{"formula": "Ca(N3)2·2H2O", "sg": "P2_1/c", "xc": "r2SCAN+rVV10", "conduction-band mass along the layers [m₀]": 5.4, "electron density-of-states effective mass [m₀]": 9.1, "conduction band effective density of states N_c at 300 K [per cm³]": 6.9e+20, "spacing of the two lowest CBs [eV]": 0.00, "hole effective mass [m₀]": 5.1, "hole mass m_h along the layers [m₀]": 3.5}
{"formula": "C6H2CdN2O4", "sg": "P21/c", "xc": "r2SCAN+rVV10", "conduction-band mass along the layers [m₀]": 5.2, "electron density-of-states effective mass [m₀]": 7.8, "conduction band effective density of states N_c at 300 K [per cm³]": 5.5e+20, "spacing of the two lowest CBs [eV]": 0.00, "hole effective mass [m₀]": 11, "hole mass m_h along the layers [m₀]": 10}
{"formula": "SiTe", "sg": "C2", "xc": "r2SCAN+rVV10", "conduction-band mass along the layers [m₀]": 0.28, "electron density-of-states effective mass [m₀]": 0.79, "conduction band effective density of states N_c at 300 K [per cm³]": 1.8e+19, "spacing of the two lowest CBs [eV]": 0.48, "hole effective mass [m₀]": 0.40, "hole mass m_h along the layers [m₀]": 0.29}
{"formula": "C14H12Ag2N2O4", "sg": "C2/c", "xc": "r2SCAN+rVV10", "conduction-band mass along the layers [m₀]": 2.9, "electron density-of-states effective mass [m₀]": 5.5, "conduction band effective density of states N_c at 300 K [per cm³]": 3.2e+20, "spacing of the two lowest CBs [eV]": 0.02, "hole effective mass [m₀]": 4.1, "hole mass m_h along the layers [m₀]": 2.8}
{"formula": "UGeTe4", "sg": "Cmc2_1", "xc": "r2SCAN+rVV10", "conduction-band mass along the layers [m₀]": 4.6, "electron density-of-states effective mass [m₀]": 8.1, "conduction band effective density of states N_c at 300 K [per cm³]": 5.7e+20, "splitting between the lowest CB and the next like-spin CB [eV]": 0.00, "hole effective mass [m₀]": 4.3, "hole mass m_h along the layers [m₀]": 2.9}
{"formula": "Pr(HSeO3)(SeO3)", "sg": "Pca2_1", "xc": "r2SCAN+rVV10", "conduction-band mass along the layers [m₀]": 3.8, "electron density-of-states effective mass [m₀]": 3.8, "conduction band effective density of states N_c at 300 K [per cm³]": 1.9e+20, "spacing of the two lowest CBs [eV]": 0.00, "hole effective mass [m₀]": 7.5, "hole mass m_h along the layers [m₀]": 5.3}
{"formula": "CdSnBr4", "sg": "C2/m", "xc": "r2SCAN+rVV10", "conduction-band mass along the layers [m₀]": 0.45, "electron density-of-states effective mass [m₀]": 0.73, "conduction band effective density of states N_c at 300 K [per cm³]": 1.6e+19, "spacing of the two lowest CBs [eV]": 0.34, "hole effective mass [m₀]": 0.90, "hole mass m_h along the layers [m₀]": 0.80}
{"formula": "GaAl2SnSe6", "sg": "C2/c", "xc": "r2SCAN+rVV10", "conduction-band mass along the layers [m₀]": 1.8, "electron density-of-states effective mass [m₀]": 2.0, "conduction band effective density of states N_c at 300 K [per cm³]": 6.8e+19, "splitting between the lowest CB and the next like-spin CB [eV]": 0.04, "hole effective mass [m₀]": 2.8, "hole mass m_h along the layers [m₀]": 2.9}
{"formula": "Ba(PF6)2", "sg": "P1", "xc": "r2SCAN+rVV10", "conduction-band mass along the layers [m₀]": 0.66, "electron density-of-states effective mass [m₀]": 0.73, "conduction band effective density of states N_c at 300 K [per cm³]": 1.6e+19, "spacing of the two lowest CBs [eV]": 1.18, "hole effective mass [m₀]": 49, "effective hole mass for density of states calculations [m₀]": 31}
{"formula": "ZrS2Cl2", "sg": "C2/m", "xc": "r2SCAN+rVV10", "conduction-band mass along the layers [m₀]": 4.7, "electron density-of-states effective mass [m₀]": 7.1, "conduction band effective density of states N_c at 300 K [per cm³]": 4.7e+20, "spacing of the two lowest CBs [eV]": 0.61, "hole effective mass [m₀]": 2.3, "hole mass m_h along the layers [m₀]": 4.2}
{"formula": "C12H8CdN8S2", "sg": "P-1", "xc": "r2SCAN+rVV10", "conduction-band mass along the layers [m₀]": 4.4, "electron density-of-states effective mass [m₀]": 5.8, "conduction band effective density of states N_c at 300 K [per cm³]": 3.5e+20, "spacing of the two lowest CBs [eV]": 0.37, "hole effective mass [m₀]": 2.2, "hole mass m_h along the layers [m₀]": 1.7}
{"formula": "ordered YSBr0.5Cl0.5", "sg": "Pmm2", "xc": "r2SCAN+rVV10", "conduction-band mass along the layers [m₀]": 0.95, "electron density-of-states effective mass [m₀]": 1.3, "conduction band effective density of states N_c at 300 K [per cm³]": 3.8e+19, "spacing of the two lowest CBs [eV]": 0.05, "hole effective mass [m₀]": 0.62, "hole mass m_h along the layers [m₀]": 0.41}
{"formula": "Hg2NpO4", "sg": "P-1", "xc": "r2SCAN+rVV10", "conduction-band mass along the layers [m₀]": 3.5, "electron density-of-states effective mass [m₀]": 7.5, "conduction band effective density of states N_c at 300 K [per cm³]": 5.2e+20, "splitting between the lowest CB and the next like-spin CB [eV]": 0.03, "hole effective mass [m₀]": 0.96, "hole mass m_h along the layers [m₀]": 0.82}
{"formula": "C17H11LaO11", "sg": "P-1", "xc": "r2SCAN+rVV10", "conduction-band mass along the layers [m₀]": 14, "electron density-of-states effective mass [m₀]": 8.2, "conduction band effective density of states N_c at 300 K [per cm³]": 5.9e+20, "spacing of the two lowest CBs [eV]": 0.01, "hole effective mass [m₀]": 14, "hole mass m_h along the layers [m₀]": 12}